Simulation summary

## Ti$_3$NbN$_4$ in Pm$\bar{3}$m, No. 221, (100) surface plane
r2SCAN meta-GGA results
remark: on the TiN side of (100), O next to Ti, H to N and Ti
barrier to splitting adsorbed H2O in r2SCAN: 0.28 eV
transition-state energy for splitting H2O in r2SCAN: -0.38 eV